DFT results

delafossite AgFeO2 in R-3m was studied in Boltzmann equation in r2SCAN+U, where its wave-like tunneling fraction of the lattice thermal conductivity at room temperature from the Boltzmann transport equation with r2SCAN+U equals 0.68 % and its average frequency-normalised phonon broadening at room temperature from r2SCAN+U Boltzmann transport calculations equals 1.73 %.
TiPt2O6 in Pmn21, orthorhombic was studied in Boltzmann equation in r2SCAN+U, where its wave-like tunneling fraction of the lattice thermal conductivity at room temperature from the Boltzmann transport equation with r2SCAN+U equals 3.15 %, its ratio of maximum to minimum directional lattice thermal conductivity at room temperature from the Boltzmann transport equation with r2SCAN+U equals 2.98, its lowest directional κ_L at room temperature (r2SCAN+U, phonon BTE) equals 7.57 W/m-K, its average frequency-normalised phonon broadening at room temperature from r2SCAN+U Boltzmann transport calculations equals 2.16 % and its r2SCAN+U BTE lattice thermal conductivity κ_lat at room temperature, averaged over x, y and z equals 13.58 W/m-K.